| formula | symmetry | functional | result |
|---|---|---|---|
| In3SbBi2 | P3m1 | DFT (PBEsol) | volume of the conventional unit cell (6 atoms) 218.7 Å³ |
| NdCo2Ga3 | Cmcm | DFT (r2SCAN) | volume of the conventional unit cell 394.1 Å³; number of formula units Z 4; volume per atom 16.42 Å³ |